{"compound": "C8H16O5Sn", "space_group": "#15", "method": "r2SCAN+rVV10", "formation energy from the elements [eV per atom]": -0.50}
{"compound": "chalcopyrite CuGaTe2", "method": "HSE06", "valence band complexity factor N_v*K* from HSE06": 1.3, "minimum effective mass of holes over all directions at the HSE06 level [m_0]": 0.38, "largest principal hole effective mass (HSE06) [m_0]": 0.40, "minimum vertical separation between the two highest valence bands near the VBM (HSE06) [eV]": 0.02, "assured hole complexity factor calculated with the HSE06 hybrid functional": 1.3, "assured valence-band density of states effective mass at the HSE06 level [m_0]": 0.48}
{"compound": "K7(P6O18)(NO3)·H2O", "space_group": "P1", "method": "r²SCAN", "upper-bound estimate of the polarization reversal barrier E_b [meV/atom]": 249, "upper limit on the depth of the polar energy well [meV/atom]": 118, "upper bound on the ideal switching field [MV/cm]": 503, "energy difference ΔE (non-polar reference minus polar structure) [meV/atom]": 118}
{"compound": "Rb2PtTe2", "space_group": "#71", "system": "hole transport", "method": "HSE06+SOC", "900 K Seebeck coefficient when doped to 1e+18 carriers per cubic centimeter [μV/K]": 736, "900 K Seebeck coefficient when doped to 1e+19 carriers per cubic centimeter [μV/K]": 539, "900 K Seebeck coefficient when doped to 1e+20 carriers per cubic centimeter [μV/K]": 344, "900 K Seebeck coefficient when doped to 1e+21 carriers per cubic centimeter [μV/K]": 171}
{"compound": "La2Cu3AgGa4", "space_group": "#115", "method": "r²SCAN", "average Bader volume per La atom [Å3]": 22.2, "average Bader volume per Cu atom [Å3]": 17.1, "average Bader volume per Ag atom [Å3]": 20.9, "average Bader volume per Ga atom [Å3]": 18.3}
{"compound": "Cu3Au-type Ni3Pt", "method": "r²SCAN", "calculated electronic band gap [eV]": 0.00}
{"compound": "Cu2CoI4", "space_group": "#42", "system": "(001) plane strained biaxially by +2.25%", "method": "HLE16", "largest atomic spin magnetic moment [μB]": 2.276, "median optical transition energy [eV]": 5.171}
{"compound": "CaMoO3", "space_group": "P21/c", "method": "r2SCAN+U", "ratio of bulk to shear moduli (K/G)": 2.09, "longitudinal speed of sound [km/s]": 7.59, "S-wave velocity V_S [km/s]": 4.10, "mean sound velocity v_m [km/s]": 4.58, "T_Debye [K]": 596, "minimal lattice thermal conductivity (k_min) [W m⁻¹ K⁻¹]": 1.7}
{"compound": "FeCo6Al5", "space_group": "#65", "system": "(112) face", "method": "r²SCAN", "specific surface energy [J m⁻²]": 2.62}
{"compound": "TiFe2Ir3", "space_group": "#164", "method": "r²SCAN", "bulk modulus B_0 [GPa]": 240}
{"compound": "LaSiBO5", "space_group": "P31", "method": "r2SCANh, of the electrons alone, at long wavelengths", "linear birefringence": 0.015, "index of refraction": 1.779}
{"compound": "Ti3HfC3", "space_group": "#63", "method": "MACE-MPA-0 (machine-learned potential)", "lowest zone-centre optic mode frequency (negative when imaginary) [cm-1]": 120.0}
{"compound": "LaY4Sc", "space_group": "#12", "method": "r²SCAN", "shear modulus [GPa]": 19.5, "E-modulus [GPa]": 49.6, "Poisson's ratio (μ)": 0.27, "mass density [g/cm³]": 4.55, "bulk modulus [GPa]": 35.7, "universal anisotropy index (5G_V/G_R + K_V/K_R − 6)": 2.6}
{"compound": "SiP2O7", "space_group": "Pa-3", "experiment": "a = 7.48 Å (K6_1 type)", "method": "LAK", "lattice parameter a [Å]": 7.644}
{"compound": "CaBiFeO5", "space_group": "P21/c", "method": "r2SCAN+U", "second-order elastic constant C11 [GPa]": 132, "second-order elastic constant C12 [GPa]": 45.3, "second-order elastic constant C13 [GPa]": 49.7, "second-order elastic constant C22 [GPa]": 180, "second-order elastic constant C23 [GPa]": 78.7, "second-order elastic constant C33 [GPa]": 135}
{"compound": "Sr7Hf(BO3)6", "space_group": "#148", "system": "point defect Li_Sr, site (0.04, 0.46, 0.32), multiplicity 18, Wyckoff letter f", "method": "DD-RSH-CAM", "remark": "further charges may be stable", "(-1/0) defect level above the top of the valence band [eV]": 2.54, "(-1/0) defect level below the bottom of the conduction band [eV]": 5.75}